{"compound": "GaPt", "space_group": "P63/mmc", "method": "r2SCAN meta-GGA", "cell volume [Å³]": 67.48, "number of formula units Z": 2}
{"compound": "NiZn7", "space_group": "Fm-3m", "method": "BEEF-vdW", "cell volume [Å³]": 458.6, "number of atoms in the cell": 32}
{"compound": "Sn3InAu3", "space_group": "R-3", "method": "PET-OMat-S (machine-learned potential)", "cell volume (hexagonal axes, 42 atoms) [Å³]": 1087}
{"compound": "β-MoB", "space_group": "Cmcm", "method": "PET-OMAD-S (machine-learned potential)", "cell volume [Å³]": 81.35, "number of formula units Z": 4}
{"compound": "Sn2ZrSiO6", "space_group": "Amm2", "method": "r2SCAN meta-GGA", "cell volume [Å³]": 267.2, "number of atoms in the cell": 20}
{"compound": "SrIrGe3", "space_group": "I4mm", "method": "r2SCAN meta-GGA", "cell volume (Z = 2) [Å³]": 202.7}
{"compound": "HfY2P3", "space_group": "I4/mmm", "method": "DFT (PBEsol)", "remark": "doubtful: it relaxed to a cell whose proportions differ from the given one's by over 8%", "cell volume [Å³]": 242.4, "number of atoms in the cell": 12, "volume per atom [Å³]": 20.20}
{"compound": "HgAg3KC6N6", "space_group": "P312", "method": "HSE06 hybrid DFT", "cell volume [Å³]": 371.2, "number of atoms in the cell": 17}